Calculated properties

tetragonal Sc₂NiAg in P4/mmm / r²SCAN+rVV10 / conventional cell volume 70.10 Å³ / number of atoms in the cell 4
Ti8C3N2 in R-3m / r²SCAN / conventional cell volume (hexagonal axes, 39 atoms) 465.7 Å³
tetragonal LaOSe in I4₁/acd / r²SCAN+rVV10 / conventional cell volume 995.5 Å³ / number of formula units Z 16 / volume per atom 20.74 Å³
tetragonal Ba₆PbBi₂ in I4/mmm / r²SCAN / conventional cell volume 857.7 Å³ / number of formula units Z 2
Ru2CoSn in Fm-3m / GGA-PBEsol / conventional cell volume 228.5 Å³ / number of atoms in the cell 16
tetragonal TaNi₂ in I4/mmm / EAM (force field) (remark: doubtful: it relaxed to a cell whose proportions differ from the given one's by over 8%) / conventional cell volume (Z = 2) 76.39 Å³
orthorhombic AgNO₂ in Imm2 / PBE+D3(BJ) / conventional cell volume 112.1 Å³ / number of atoms in the cell 8
orthorhombic V₁₃W₃ in Amm2 / r²SCAN / conventional cell volume (Z = 2) 440.3 Å³
monoclinic KUGeO₅ in C2/c / r²SCAN+U / conventional cell volume (Z = 4) 509.1 Å³
CoPtSi2 in Pmc21 / r²SCAN / conventional cell volume (8 atoms) 105.6 Å³
WGa8 in I4/mmm / HSEsol / conventional cell volume (Z = 2) 290.6 Å³
NbNi2Zn in Pmmn / r²SCAN / conventional cell volume 103.3 Å³ / number of formula units Z 2 / volume per atom 12.91 Å³
Sn5S3Se7 in Cm / PET-OMat-S+D3(BJ) (machine-learned potential) / conventional cell volume 746.8 Å³ / number of formula units Z 2
rhombohedral KMg₃(CO₃)₄ in R32 / r²SCAN / conventional cell volume (hexagonal axes) 642.0 Å³ / number of formula units Z 3 / volume per atom 10.70 Å³
monoclinic ZnAl₆SiN₈ in Pm / PET-OMat-S (machine-learned potential) / conventional cell volume 170.1 Å³ / number of atoms in the cell 16 / volume per atom 10.63 Å³
Sr2BiFeO6 in Fm-3m / r²SCAN+U / conventional cell volume 533.6 Å³ / number of formula units Z 4
orthorhombic W₃CrO₁₂ in Pmm2 / GGA-PBEsol / conventional cell volume 215.6 Å³ / number of atoms in the cell 16
monoclinic Ca₂Pt₂Ga in C2/c / r²SCAN / conventional cell volume 422.0 Å³ / number of formula units Z 4
tetragonal Ta₃Ru in P4/mmm / PET-OMAD-S (machine-learned potential) / conventional cell volume 66.07 Å³ / number of formula units Z 1
TlAgF6 in P42/m / r²SCAN / conventional cell volume 288.8 Å³ / number of formula units Z 2
trigonal ZrWSe₂S₂ in P3m1 / GFN1-xTB (tight binding) (remark: doubtful: it relaxed to a cell whose proportions differ from the given one's by over 8%) / conventional cell volume 120.9 Å³ / number of formula units Z 1 / volume per atom 20.15 Å³
cubic BaInO₃ in Pm3̄m / r²SCAN / conventional cell volume (5 atoms) 75.70 Å³
HfTa3O8 in C2/m / GGA-PBEsol / conventional cell volume (Z = 2) 285.2 Å³ / volume per atom 11.88 Å³
hexagonal SeO₃ in P6₃22 / GGA-PBEsol / conventional cell volume (Z = 2) 73.91 Å³